vdW-DF3-opt1 run on ZrHf2CN2 (space group #107) finished: unit cell volume (Z = 2) = 142.7 Å³, volume per atom = 11.89 Å³
DFT-PBE run on ScY2B5 (space group #63) finished: unit cell volume (Z = 4) = 409.9 Å³